Compound & Space group & Method & Result \\
\hline
monoclinic Co1 Ge8 Ni1 Pd2 & C2, #5 & r2SCAN & density 7.919 g/cm³; mean distance to the nearest neighbour 2.510 Å; lattice constant a 5.884 Å; lattice constant b 11.18 Å; lattice constant c 5.810 Å; β of the conventional cell 90.12 ° \\
monoclinic Cu1 Nd1 S2 & P2$_{1}$/c, #14 & HSE06 & density 5.65 g/cm³; energy above competing phases -30 meV/atom \\